CuIn2S4 in Fd-3m, cubic | r2SCAN meta-GGA | volume: 20.8 Å³/atom